Calculated properties

orthorhombic K$_2$AuP (Cmcm), conduction electrons
functional: HSE06+SOC
thermoelectric power (TEP) at 900 K with doping of 1e+18 per cubic centimetre: -539 μV/K
thermoelectric power (TEP) at 900 K with doping of 1e+19 per cubic centimetre: -343 μV/K
thermoelectric power (TEP) at 900 K with doping of 1e+20 per cubic centimetre: -169 μV/K
thermoelectric power (TEP) at 900 K with doping of 1e+21 per cubic centimetre: -71 μV/K

rhombohedral Zn$_5$S$_2$SeTe$_2$ (R3m)
functional: DFT-LDA
remark: doubtful: the gap is so narrow that the bands may be inverted
reciprocal of the direction-averaged inverse hole effective mass: 0.220 m_e

a-Ga$_{0.9}$Si$_{0.1}$O$_{1.55}$/monolayer MoTe$_2$ interface
functional: r2SCAN meta-GGA
remark: a learned potential made the glass; this method failed its lab check
ρ (insulator): 4.501 g/cm^3
optical permittivity of the dielectric: 3.117

orthorhombic CuAg$_4$Ga$_2$ (Cmmm)
functional: r2SCAN meta-GGA
absorptive part of the interband relative permittivity at 3 eV: 7.3
absorptive part of the interband relative permittivity at 5 eV: 4.2

C12H24N10O8Zn (P-1)
functional: r2SCAN+rVV10
C24: 1.6 GPa
C25: 2.3 GPa
C26: 1.7 GPa
C34: 2.4 GPa
C35: 1.6 GPa
C36: 4.6 GPa

hexagonal Zr$_3$IrCoNiAl$_3$ (P$\bar{6}$)
functional: DFT-LDA
density of states within about 0.4 eV of the Fermi energy: 0.553 states/eV per atom

SmNbO4 (C2/c)
functional: r2SCAN meta-GGA
C44: 59.2 GPa
C55: 70.2 GPa
C66: 48.4 GPa
C15: 36.1 GPa
C25: 2.6 GPa
C35: -24.3 GPa

tetragonal LaCuAlSi$_2$ (I$\bar{4}$m2)
functional: r2SCAN meta-GGA
electron occupation of the 3p subshell per aluminum atom: 2.0
barycentre of the filled part of the Al 3p band referenced to the Fermi energy: -4.80 eV
electron occupation of the 3p subshell per silicon atom: 3.0
barycentre of the filled part of the Si 3p band referenced to the Fermi energy: -3.68 eV

FeInTeO6 (P42nm)
functional: r2SCAN+U
effective mass of electrons: 1.60 m_e

tetragonal BiSbTe (P4/nmm)
functional: PBEsol+SOC
calculated VBM–CBM gap: 0.0 eV

monoclinic Ag$_2$CdSiSe$_3$S (Cm)
functional: r2SCAN+rVV10
Ag rms displacement from equilibrium along a, ⟨u_a²⟩^(1/2), at 298 K: 0.245 Å
b-axis RMS displacement of Ag at 298 K: 0.250 Å
rms displacement of Ag along c at 298 K: 0.225 Å
Cd rms displacement from equilibrium along a, ⟨u_a²⟩^(1/2), at 298 K: 0.157 Å
b-axis RMS displacement of Cd at 298 K: 0.151 Å
rms displacement of Cd along c at 298 K: 0.177 Å

orthorhombic MnSnSb (Fmmm)
functional: r2SCAN meta-GGA
ρλ along the worst axis: 17.6 ×10⁻¹⁶ Ω m²

tetragonal TaPd$_9$In$_2$ (P4/mmm)
functional: r2SCAN meta-GGA
CIE L*: 86
a* value: -4
colour coordinate b*: 7
CIELAB chroma C*: 8

PdAu8Zn2 (C2/m)
functional: r2SCAN meta-GGA
reflectivity (450 nm): 51 %
reflectivity (550 nm): 63 %
reflectivity (633 nm): 71 %
reflectivity (650 nm): 73 %

neodymium aluminum oxide perovskite (R$\bar{3}$c)
functional: DFT (PBE)
heat of formation: -3.2 eV atom⁻¹
measured: formation enthalpy = -1794.1 kJ/mol (perovskite, 298 K)

tetragonal Pd$_5$AlTe (P4/mmm)
functional: r2SCAN meta-GGA
CIE L*: 84
a* value: 1
colour coordinate b*: 6
CIELAB chroma C*: 6

triclinic C$_{12}$H$_{32}$N$_2$O$_{20}$P$_4$Sn$_6$ (P$\bar{1}$)
functional: r2SCAN+rVV10
m$_e$* (2° from [100]): 0.85 m_e
effective electron mass at 2° to the b* axis: 6.9 m_e
electron effective mass perpendicular to the ab plane: 8.7 m_e

monoclinic SrYScTe$_4$ (P2/m), holes
functional: r2SCAN+SOC
remark: The undoped crystal's own electrons and holes change the coefficient by 10 μV/K or more up to 10¹⁸ per cm³ at 600 K and up to 10¹⁹ at 900 K, and the second set's often at heavier doping and lower temperature too. Those values hang on the gap, and on giving electrons and holes the same relaxation time. r2SCAN usually makes a gap too narrow. HSE06 gives these bands a gap of 0.73 eV
maximum PF/τ at room temperature with a Seebeck coefficient of at least 100 μV/K in magnitude: 2.7 ×10¹⁰ W/(m K² s)
maximum PF/τ at 600 K with a Seebeck coefficient of at least 100 μV/K in magnitude: 9.3 ×10¹⁰ W/(m K² s)

triclinic C$_{10}$H$_6$BrN$_3$S (P$\bar{1}$)
functional: r2SCAN+rVV10
electric field gradient V$_{zz}$ at S: 18.4 ×10²¹ V/m²
asymmetry parameter of the electric field gradient at S: 0.77
magnitude of e²qQ/h at the S site: 30.9 MHz
highest S NQR frequency: 16.9 MHz
electric field gradient V$_{zz}$ at Br: 79.8 ×10²¹ V/m²
asymmetry parameter of the electric field gradient at Br: 0.02

orthorhombic Au$_2$Zn$_3$Ga (Pmc2$_1$)
functional: r2SCAN meta-GGA
shortest Au–Zn distance: 2.58 Å
shortest Au–Ga distance: 2.68 Å

orthorhombic BaTeS$_3$ (Pnma)
functional: r2SCAN+rVV10
mean coefficient of linear thermal expansion at 100 K: 17.2 10⁻⁶/K
mean coefficient of linear thermal expansion at 200 K: 19.7 10⁻⁶/K
mean coefficient of linear thermal expansion at room temperature: 20.0 10⁻⁶/K
mean coefficient of linear thermal expansion at 400 K: 20.0 10⁻⁶/K
mean coefficient of linear thermal expansion at 500 K: 21.0 10⁻⁶/K

rhombohedral Au$_2$AgZn(10$\bar{1}$0) (R$\bar{3}$m), 8.4-Å-thick slab
functional: SG4
remark: doubtful: it includes the strain energy of another functional's geometry
surface energy per unit area: 1.1 J/m²

cubic Rb$_2$KRhF$_6$ (Fm$\bar{3}$m)
functional: r2SCAN meta-GGA
remark: has imaginary modes
most negative vibrational frequency of the lattice: -53 cm-1
maximum phonon frequency: 579 cm-1
highest zone-center longitudinal optical phonon frequency: 579 cm-1

CdCl2-type iron dichloride
functional: BEEF-vdW, with its ensemble's spread
heat of formation: -0.9 eV atom⁻¹
measured: formation enthalpy = -1.18 eV/atom (trigonal)

monoclinic Rb$_2$SrCaBr$_6$ (P2$_1$/c)
functional: r2SCAN+rVV10
energy above the convex hull: 19 meV atom⁻¹
E$_{coh}$ per atom: 3.70 eV atom⁻¹
crystallographic density D$_x$: 3.61 g/cm^3

monoclinic RbNa$_2$YI$_6$ (C2)
functional: r2SCAN+rVV10
crystallographic density D$_x$: 4.00 g/cm^3
signed distance to the hull of all other phases (positive above): 43 meV atom⁻¹
E$_{coh}$ per atom: 3.16 eV atom⁻¹

CaSO4 (P6422)
functional: r2SCAN meta-GGA
Kurtz–Perry effective second-harmonic generation coefficient d$_{KP}$: 0.00 pm/V
maximum SHG coefficient d for parallel pump and harmonic polarizations: 0.00 pm/V

CuPt-ordered Ga2PAs (R3m), +1% biaxial strain in the (0001) plane
functional: MACE-MPA-0 (machine-learned potential)
volume: 23 A^3/atom

Zr3V3N (Fd-3m)
functional: r2SCAN meta-GGA
max. atomic moment: 1.74 Bohr magnetons
μ$_{0M}$: 0.01 T
magnitude of the spin polarisation of the Fermi-level density of states: 35 %

triclinic C$_7$H$_{14}$N$_2$O$_4$ (P$\bar{1}$)
functional: r2SCAN+rVV10 shifted to the HSE06 gap
n(0): 1.60
electronic contribution to the dielectric constant: 2.56
RI at 589 nm: 1.62
birefringence in the long-wavelength limit: 0.154
birefringence (λ = 589 nm): 0.164
constringence: 48

LaNb7O12 (P21/c), N on O's site, site 2c at 0 0 0.5, in the growth that favours it most
functional: r2SCAN with HSE06 band edges
remark: further charges may be stable
defect formation energy of the -1 charge state for E$_F$ at the valence band edge: 1.39 eV

SrGa$_4$(101) deposited on NbB$_2$(10$\bar{1}$1)
functional: r2SCAN+rVV10
W$_{sep}$: 2.12 J/m²
closest atomic contact across the interface: 2.24 Å
V$_{CPD}$: 0.09 eV